Calculations on BaZnOTe in Cmcm, No. 63 with PBEsol yield a cell volume of 363.8 Å³, a number of formula units Z of 4 and a volume per atom of 22.73 Å³. With PBE, we obtain for Rb2PdP2 in Cmcm, No. 63 a cell volume V of 597.2 Å³ and a number of atoms in the cell of 20. With SevenNet-0+D3(BJ) (machine-learned potential), we obtain for Ga2SnI6 in R3 a unit cell volume (hexagonal axes, Z = 3) of 1061 Å³. Calculations on MgGeP2 in I-42d with PET-OMAD-S+D3(BJ) (machine-learned potential) yield a volume of the unit cell of 341.1 Å³ and a number of atoms in the cell of 16. With PET-OMat-S (machine-learned potential), we obtain for RuNiCu2 in Cm, No. 8 a cell volume of 97.48 Å³ and a number of atoms in the cell of 8. With HSE06+D3, we obtain for GeSb2Te4 in R-3m, No. 166 a volume of the unit cell (hexagonal axes, 21 atoms) of 607.3 Å³ and a volume per atom of 28.92 Å³. With r2SCAN, we obtain for LuNiSi in P-62m, No. 189 a volume of the conventional unit cell (9 atoms) of 140.8 Å³. With PET-OMat-S (machine-learned potential), we obtain for TaW2Co in Fm-3m, No. 225 (remark: not the ground state) a unit cell volume (Z = 4) of 246.0 Å³. With LDA, we obtain for RhCu in P-6m2, No. 187 a unit cell volume of 24.79 Å³, a number of formula units Z of 1 and a volume per atom of 12.39 Å³. Calculations on kiddcreekite Cu6SnWS8 with MACE-MPA-0 (machine-learned potential) yield a unit cell volume (64 atoms) of 1284 Å³. With LDA, we obtain for WMo2ReTe8 in Pmm2, No. 25 a cell volume V of 289.1 Å³ and a number of atoms in the cell of 12. With r2SCAN, we obtain for Hf5Zr3 in Pmm2, No. 25 a cell volume (8 atoms) of 182.2 Å³ and a volume per atom of 22.77 Å³. With rev-vdW-DF2, we obtain for W3VSe5Te3 in Pm, No. 6 a cell volume V (12 atoms) of 269.0 Å³ and a volume per atom of 22.42 Å³. With r2SCAN, we obtain for Ti8ON4 in P-4m2, No. 115 a volume of the unit cell of 149.6 Å³ and a number of atoms in the cell of 13. With MS-PBEl, we obtain for Nb2TiMo in Cmm2 a volume of the conventional unit cell (8 atoms) of 135.7 Å³. With r2SCAN, we obtain for HfNi4Pd in F-43m a unit cell volume (Z = 4) of 301.9 Å³.